Within r2SCAN, Sr2Zn2TiN4 (Pbcn) is found to have a cell volume V of 510.8 Å³ and a number of atoms in the cell of 36.
Within PBE+D3, post-perovskite CaPtO$_{3}$ is found to have a volume of the conventional unit cell (20 atoms) of 229.6 Å³.
Within r2SCAN+U+rVV10, orthorhombic CsMoReO$_{7}$ (Cmc2$_{1}$, orthorhombic) is found to have a volume of the conventional unit cell (Z = 4) of 622.4 Å³ and a volume per atom of 15.56 Å³.
Within optB88-vdW, alpha-quartz-type GaAsO$_{4}$ (P3$_{1}$21, trigonal) is found to have a volume of the conventional unit cell (18 atoms) of 247.9 Å³.
Within r2SCAN, tetragonal CmPdCuSi$_{2}$ (I-4m2, tetragonal) is found to have a cell volume of 166.8 Å³, a number of atoms in the cell of 10 and a volume per atom of 16.68 Å³.
Ba3GeO (R-3) was studied in r2SCAN+rVV10, where its cell volume V (hexagonal axes) equals 1002 Å³, its number of formula units Z equals 6 and its volume per atom equals 33.41 Å³.
Within PET-OMat-S (machine-learned potential), monoclinic Ni$_{3}$PdGeSi$_{3}$ (Pm, monoclinic) is found to have a conventional cell volume (Z = 1) of 105.9 Å³.
rhombohedral ScBN$_{2}$ (R3m, rhombohedral) was studied in PBEsol, where its cell volume V (hexagonal axes) equals 117.7 Å³ and its number of atoms in the cell equals 12.
Within PBEsol, Ta2MoRu8Ni (P3m1) is found to have a unit cell volume (Z = 1) of 172.2 Å³.
tetragonal LuPd$_{2}$Au (P4$_{2}$/mmc, tetragonal) was studied in r2SCAN, where its volume of the unit cell equals 137.4 Å³ and its number of formula units Z equals 2.
orthorhombic Mn$_{7}$C$_{3}$ (Pnma, orthorhombic) was studied in r2SCAN, where its unit cell volume (40 atoms) equals 409.2 Å³.
cubic TaFe$_{3}$ (Fm-3m, cubic) was studied in r2SCAN, where its cell volume (16 atoms) equals 207.0 Å³ and its volume per atom equals 12.93 Å³.